Calculated properties

When Al₂CuTi (space group R3m) is calculated with GGA-PBE, the cell volume V (hexagonal axes) is 184.3 Å³, the number of atoms in the cell is 12 and the volume per atom is 15.36 Å³.
We ran GGA-PBE on C₄ReSc₃ (space group Immm) and found that its cell volume V (Z = 2) is 187.2 Å³ and its volume per atom is 11.70 Å³.
We ran GGA-PBEsol on BeSe₆Zn₅ (space group P3m1) and found that its cell volume V is 257.6 Å³ and its number of atoms in the cell is 12.
When Ga₅InPSb₅ (space group P3m1) is calculated with PET-MAD-S 1.6 (machine-learned potential), the cell volume V is 341.0 Å³ and the number of atoms in the cell is 12.
We ran PET-MAD-S 1.6 (machine-learned potential) on AgAu₈Pd₂ (space group C2/m) and found that its cell volume V (Z = 2) is 379.4 Å³ and its volume per atom is 17.25 Å³.
When GePb (space group P3m1) is calculated with PET-OMAD-S (machine-learned potential), the cell volume V (Z = 3) is 160.2 Å³.
When AlB₂N₃ (space group P3m1) is calculated with PET-OMAD-S (machine-learned potential), the cell volume V (6 atoms) is 44.30 Å³.
We ran GGA-PBEsol on HAlO2 (space group Pa-3) and found that its cell volume V is 108.2 Å³ and its number of formula units Z is 4.
We ran PET-OMat-S (machine-learned potential) on As₄BrCa₈ClI₂ (space group P2/m) and found that its cell volume V is 476.7 Å³ and its number of formula units Z is 1.
We ran r²SCAN on OSi₂Ti₃ (space group C2/m) and found that its cell volume V (Z = 4) is 331.4 Å³.
When La3CuO2Se3 (space group Pnma) is calculated with r²SCAN, the cell volume V (36 atoms) is 756.0 Å³.
When ordered CuAlTe₁.₅Se₀.₅ (space group C2) is calculated with GGA-PBEsol, the cell volume V (16 atoms) is 405.6 Å³.
We ran GGA-PBEsol on C₄Cr₃NbTa₄ (space group Pm) and found that its cell volume V is 145.8 Å³ and its number of atoms in the cell is 12.
When AsHf₃Si₄Te (space group Cmcm) is calculated with r²SCAN, the cell volume V (36 atoms) is 653.4 Å³.
When As₂Ga₃Sb (space group P3m1) is calculated with GGA-PBE, the cell volume V is 155.0 Å³, the number of atoms in the cell is 6 and the volume per atom is 25.84 Å³.
When Li2Zn2S3 (space group R-3m) is calculated with HSE06+D3, the cell volume V (hexagonal axes, 21 atoms) is 311.0 Å³.
When As₂Fe₂K (space group I4/mmm) is calculated with GGA-PBE, the cell volume V (Z = 2) is 199.0 Å³.
We ran optB88-vdW on Mo₂SSe₃ (space group P3m1) and found that its cell volume V is 123.3 Å³ and its number of formula units Z is 1.
We ran MACE-MPA-0 (machine-learned potential) on KLaSn2O6 (space group I-42m) and found that its cell volume V (Z = 2) is 272.9 Å³.
We ran r²SCAN+rVV10+SOC on Pb4SSeTe2 (space group R3m) and found that its cell volume V (hexagonal axes) is 731.9 Å³ and its number of formula units Z is 3.
We ran RPBE on ordered In₀.₅Sc₀.₅N (space group P4/mmm) and found that its cell volume V (4 atoms) is 50.51 Å³.
When S₂Te₂WZr (space group P3m1) is calculated with optB88-vdW, the cell volume V (6 atoms) is 145.3 Å³.
We ran r²SCAN+rVV10 on SrIn2Se4 (space group I422) and found that its cell volume V (14 atoms) is 404.3 Å³.
When BInP₂ (space group R3m) is calculated with GGA-PBE, the cell volume V (hexagonal axes) is 221.9 Å³, the number of formula units Z is 3 and the volume per atom is 18.49 Å³.